Calculated properties

Q: What does r²SCAN give for HfFeZn11 [No. 12]?
A: The abs(m_spin) on Fe (SOC) is 2.52 μB.

Q: What does r²SCAN give for HfFeRuAl [F-43m]?
A: The abs(m_spin) on Fe (SOC) is 1.84 μB.

Q: What does r²SCAN give for Ti2MnPt3 [No. 123]?
A: The abs(m_spin) on Mn (SOC) is 4.06 μB and the total spin moment (SOC included) is 1.25 μB per formula unit.

Q: What does r²SCAN+U give for Ni2SbO3 [No. 2]?
A: The abs(m_spin) on Ni (SOC) is 1.62 μB.

Q: What does r²SCAN+rVV10 give for CsPdUS3 [No. 63]?
A: The abs(m_spin) on U (SOC) is 1.27 μB.

Q: What does r²SCAN+U+rVV10 give for KPbVBr6 [P-31c]?
A: The abs(m_spin) on V (SOC) is 1.86 μB and the total spin moment (SOC included) is 2.00 μB per formula unit.

Task: estimate the r²SCAN result for AgMnTe2 [R-3m].
Answer: abs(m_spin) on Mn (SOC) 4.22 μB and total spin moment (SOC included) 4.06 μB per formula unit

Task: estimate the r²SCAN+U result for In2NpO6 [No. 136].
Answer: abs(m_spin) on Np (SOC) 0.99 μB

Q: What does r²SCAN+U give for Ba4CoRe2O12 [R-3m]?
A: The abs(m_spin) on Co (SOC) is 2.65 μB and the total spin moment (SOC included) is 3.00 μB per formula unit.

Q: What does r²SCAN give for CoIr4 [No. 166]?
A: The abs(m_spin) on Co (SOC) is 1.97 μB, the abs(m_spin) on Ir (SOC) is 0.11 μB and the total spin moment (SOC included) is 2.05 μB per formula unit.

Task: estimate the r²SCAN+U result for FeCm2SbO7 [No. 74].
Answer: abs(m_spin) on Fe (SOC) 4.03 μB and abs(ms) on Cm (SOC) 6.12 μB

Q: What does r²SCAN+rVV10 give for K4CrPu3S8 [R-3m]?
A: The abs(m_spin) on Cr (SOC) is 3.10 μB, the abs(m_spin) on Pu (SOC) is 4.51 μB and the total spin moment (SOC included) is 17.56 μB per formula unit.